First-principles data

formula & space group & functional & remark & result \\
\hline
Au2YSi2 & I4/mmm, No. 139 & GAM & - & lowest optical phonon at the zone centre (negative if imaginary) 76.63 cm⁻¹ \\
Ag6CaF12 & P1, No. 1 & r²SCAN & - & elastic constant (C45) -0.3 GPa; elastic constant (C46) 2.1 GPa; elastic constant (C56) -0.2 GPa \\
GaMgPO & Pca21, No. 29 & PBEsol & without LO-TO splitting & top optical phonon 456 cm⁻¹ \\
AlSe & Fm-3m, No. 225 & MS-B86bl & - & density of states within about 0.4 eV of the Fermi level 0.407 states/eV per atom \\